DFT results

Compound  Space group  Theory  Unscreened plasma energy of free electrons [eV]  Least unscreened plasma energy over polarisations [eV]  Lowest plasmon [eV]  Plasmonic quality −ε1/ε2 at 633 nm  Sunlight absorbed by an opaque piece [%]  Daylight through a 10 nm film [%]
SnAgLa4O  Cmcm  DFT-r2SCAN  1.69  1.55  8.68  0.15  48  37